Computed values

SrMn4O8 in No. 2
functional: r²SCAN+U
conventional cell volume: 156.5 Å³
number of atoms in the cell: 13
volume per atom: 12.04 Å³

cubic perovskite PbSnO3
functional: DFT-PBE
volume of the unit cell: 71.35 Å³
number of atoms in the cell: 5

Ra2GeO4 in No. 139
functional: hybrid DFT (HSE06)
unit cell volume (Z = 2): 221.7 Å³

Na3In in I4/mmm
functional: DFT-PBE
cell volume V (8 atoms): 241.7 Å³

Na2H2Cl3F in No. 6
functional: DFT (r2SCAN)
conventional cell volume: 148.2 Å³
number of atoms in the cell: 8

NbTaSi2 in No. 65
functional: DFT-PBE
unit cell volume: 126.7 Å³
number of formula units Z: 2
volume per atom: 15.84 Å³

SrAgZnAl2 in No. 44
functional: BEEF-vdW
cell volume V: 223.4 Å³
number of formula units Z: 2

CdZnS2 in R3m
functional: SevenNet-l3i5 (machine-learned potential)
unit-cell volume (hexagonal axes): 277.1 Å³
number of atoms in the cell: 12

NaLiSn2Cl6 in R3
functional: DFT (r2SCAN)
cell volume V (hexagonal axes): 830.3 Å³
number of formula units Z: 3

PtGeTe in No. 198
functional: DFT-PBEsol
volume of the unit cell: 244.6 Å³
number of atoms in the cell: 12

RbSn16Si3Sb3 in No. 160
functional: DFT (r2SCAN)
unit cell volume (hexagonal axes): 2408 Å³
number of atoms in the cell: 69
volume per atom: 34.90 Å³

MoFeAl6 in C2/m
functional: DFT-PBEsol
cell volume V: 227.1 Å³
number of atoms in the cell: 16
volume per atom: 14.20 Å³

Sc2Hf2CuAg3 in I4mm
functional: PET-OMat-S (machine-learned potential)
conventional cell volume (Z = 2): 310.1 Å³
volume per atom: 19.38 Å³

InBiS2 in No. 8
functional: r²SCAN+rVV10+SOC
cell volume V: 211.5 Å³
number of atoms in the cell: 8
volume per atom: 26.44 Å³

BaTh(PO4)2 in C2/c
functional: DFT (r2SCAN)
unit cell volume (Z = 4): 650.4 Å³

NaMgNpBr6 in P-31c
functional: r²SCAN+rVV10
conventional cell volume: 554.8 Å³
number of atoms in the cell: 18